Calculated properties

| Formula | Space group | Theory | Remark | Largest site-resolved magnetic moment [Bohr magnetons] | net magnetization [T] | Magnitude of the spin polarisation P at the Fermi energy [%] |
|---|---|---|---|---|---|---|
| Ba24TiNb15O64 | R3m | DFT (r2SCAN) | the magnetic order is undecided | 0.32 | 0.01 | 99 |